First-principles data

MnSnSb [Fmmm, no. 69]
functional: r²SCAN
elastic stiffness constant C11: 87.3 GPa
elastic stiffness constant C12: 44.2 GPa
elastic stiffness constant C13: 35.4 GPa
elastic stiffness constant C22: 118 GPa
elastic stiffness constant C23: 29.4 GPa
elastic stiffness constant C33: 110 GPa

LaRh2Pt3 [Cmmm, no. 65]
functional: r²SCAN
elastic stiffness constant C11: 280 GPa
elastic stiffness constant C12: 145 GPa
elastic stiffness constant C13: 126 GPa
elastic stiffness constant C22: 283 GPa
elastic stiffness constant C23: 124 GPa
elastic stiffness constant C33: 382 GPa

Sr2RhIrO8 [P-1]
functional: r²SCAN
elastic stiffness constant C45: 5.2 GPa
elastic stiffness constant C46: -5.5 GPa
elastic stiffness constant C56: 9.5 GPa

BaInVF6 [P3m1, no. 156]
functional: r2SCAN+U
elastic stiffness constant C11: 81.6 GPa
elastic stiffness constant C12: 42.1 GPa
elastic stiffness constant C13: 29.9 GPa
elastic stiffness constant C33: 58.1 GPa
elastic stiffness constant C44: 20.6 GPa
elastic stiffness constant C14: -2.0 GPa

C6H2O2F4 [P21/c, no. 14]
functional: r2SCAN+rVV10
elastic stiffness constant C11: 37.9 GPa
elastic stiffness constant C12: 15.2 GPa
elastic stiffness constant C13: 25.8 GPa
elastic stiffness constant C22: 19.9 GPa
elastic stiffness constant C23: 15.9 GPa
elastic stiffness constant C33: 27.5 GPa

NaVO2F2 [P21, no. 4]
functional: r²SCAN
elastic stiffness constant C44: 9.4 GPa
elastic stiffness constant C55: 12.4 GPa
elastic stiffness constant C66: 48.8 GPa
elastic stiffness constant C15: 5.4 GPa
elastic stiffness constant C25: 4.2 GPa
elastic stiffness constant C35: -10.1 GPa

Y2TeSe2 [Immm, no. 71]
functional: r2SCAN+rVV10
elastic stiffness constant C11: 87.2 GPa
elastic stiffness constant C12: 23.5 GPa
elastic stiffness constant C13: 24.0 GPa
elastic stiffness constant C22: 133 GPa
elastic stiffness constant C23: 27.0 GPa
elastic stiffness constant C33: 51.6 GPa

SrMo3O6(PO4)2 [P21/m, no. 11]
functional: r2SCAN+U
elastic stiffness constant C11: 94.8 GPa
elastic stiffness constant C12: 25.2 GPa
elastic stiffness constant C13: 53.7 GPa
elastic stiffness constant C22: 211 GPa
elastic stiffness constant C23: 25.7 GPa
elastic stiffness constant C33: 191 GPa

Y2Ga2Al3 [C2/m, no. 12]
functional: r²SCAN
elastic stiffness constant C46: 2.4 GPa

Dy(OH)2Cl [P21/m]
functional: r2SCAN+rVV10
elastic stiffness constant C46: 5.7 GPa

Ba2Pd6GaSi [C2/m]
functional: r²SCAN
elastic stiffness constant C46: -13.5 GPa

Mg5HfPt6 [Cmmm, no. 65]
functional: r²SCAN
elastic stiffness constant C11: 209 GPa
elastic stiffness constant C12: 99.1 GPa
elastic stiffness constant C13: 122 GPa
elastic stiffness constant C22: 214 GPa
elastic stiffness constant C23: 121 GPa
elastic stiffness constant C33: 184 GPa

YSc2As [Cmcm, no. 63]
functional: r²SCAN
elastic stiffness constant C11: 128 GPa
elastic stiffness constant C12: 44.0 GPa
elastic stiffness constant C13: 51.1 GPa
elastic stiffness constant C22: 120 GPa
elastic stiffness constant C23: 42.7 GPa
elastic stiffness constant C33: 127 GPa

Hf3V2Ga6 [Pmmn, no. 59]
functional: r²SCAN
elastic stiffness constant C11: 242 GPa
elastic stiffness constant C12: 64.5 GPa
elastic stiffness constant C13: 55.8 GPa
elastic stiffness constant C22: 246 GPa
elastic stiffness constant C23: 70.7 GPa
elastic stiffness constant C33: 240 GPa

HgSnS [P3m1, no. 156]
functional: r2SCAN+rVV10 and r2SCAN
elastic stiffness constant C11: 43.9 GPa
elastic stiffness constant C12: 15.2 GPa
elastic stiffness constant C13: 15.9 GPa
elastic stiffness constant C33: 19.5 GPa
elastic stiffness constant C44: 2.9 GPa
elastic stiffness constant C14: -3.6 GPa

Sc4AsTeSe2 [P2/m]
functional: r²SCAN
elastic stiffness constant C44: 62.8 GPa
elastic stiffness constant C55: 61.7 GPa
elastic stiffness constant C66: 48.0 GPa
elastic stiffness constant C15: -18.5 GPa
elastic stiffness constant C25: 20.0 GPa
elastic stiffness constant C35: 2.2 GPa